Computed values

BeZnCd4Te6 (Cm) | hybrid DFT (HSE06) | calculated electronic band gap: 1.98 eV
CeRuSbO (P4/nmm) | DFT (PBEsol) | calculated electronic band gap: 0.00 eV